* monoclinic InGeF3 (space group Cm, No. 8): r2SCAN+rVV10 DOS effective mass md* of the conduction band 0.97 m_e, effective conduction band density of states (300 K) 2.4e+19 cm^-3, CB1–CB2 separation 1.81 eV, effective mass of holes 0.88 m_e, effective hole mass for density of states calculations 1.1 m_e, effective DOS Nv (T = 300 K) 3.1e+19 cm^-3